First-principles data

Q: What does r2SCAN give for K2HgO2 (space group I4/mmm)?
A: The ρ is 4.86 g/cm^3, the E_hull (compound itself excluded from the hull) is -239 meV/atom and the cohesive energy (E_coh) is 2.77 eV/atom.

Task: estimate the r2SCAN+U result for Fe3 Li5 O10 Si2 (space group P1).
Answer: ρ 4.02 g/cm^3 and E_hull (compound itself excluded from the hull) 117 meV/atom

Q: What does r2SCAN+rVV10 give for Rb2(OH)2·H2O (space group Cm)?
A: The ρ is 3.23 g/cm^3, the E_hull (compound itself excluded from the hull) is 13 meV/atom and the cohesive energy (E_coh) is 3.53 eV/atom.

Q: What does r2SCAN give for NaRhPtZn3 intermetallic (space group P6/mmm)?
A: The ρ is 8.49 g/cm^3, the cohesive energy (E_coh) is 3.13 eV/atom and the total density of states (TDOS) at EF is 0.34 per eV per atom.

Task: estimate the r2SCAN result for ThNi2Sn2 intermetallic (space group P4/nmm).
Answer: ρ 9.90 g/cm^3, E_hull (compound itself excluded from the hull) -3 meV/atom, cohesive energy (E_coh) 4.85 eV/atom and total density of states (TDOS) at EF 0.45 per eV per atom

Q: What does r2SCAN give for O6 Pb1 Sr1 Te2 (space group P1)?
A: The ρ is 5.88 g/cm^3, the E_hull (compound itself excluded from the hull) is 40 meV/atom and the cohesive energy (E_coh) is 4.25 eV/atom.

Task: estimate the r2SCAN result for WCoP (tungsten cobalt phosphide) (space group P-62m).
Answer: ρ 12.63 g/cm^3, E_hull (compound itself excluded from the hull) 5 meV/atom, cohesive energy (E_coh) 5.72 eV/atom and total density of states (TDOS) at EF 0.64 per eV per atom

Q: What does r2SCAN+rVV10 give for RbMnCrTe2 (space group I-4m2)?
A: The ρ is 5.09 g/cm^3, the E_hull (compound itself excluded from the hull) is 16 meV/atom and the cohesive energy (E_coh) is 3.36 eV/atom.